First-principles data

Compound; Space group; Functional; Remark; B/G; Longitudinal sound velocity [km s⁻¹]; Shear-wave speed cs [km s⁻¹]; Mean sound speed [km s⁻¹]; T_Debye [K]; Glass limit of κ_lat [W m-1 K-1]
GaAu6Cu; I4/mmm; r²SCAN; metallic, and in good metals electrons carry most of the heat; 6.83; 3.26; 1.14; 1.30; 152; 0.48